Crystal; Space group; System; Functional; Remark; Formation energy (E_F = E_g/2) [eV]
orthorhombic Ge2S3; No. 62; Cl_S, site 4c at 0.18 0.25 -0.0, in the growth that favours it most; r²SCAN+rVV10 with HSE06 band edges; further charges may be stable; 0.16
monoclinic CaIn2F8; No. 12; V_F, site 4i at 0.19 0 0.81, in the growth that favours it most; r²SCAN with HSE06 band edges; -; -0.80
rhombohedral SrCaF4; No. 166; V_F, site 6c at 0 0 0.13, in the growth that favours it most; r²SCAN with HSE06 band edges; -; -2.42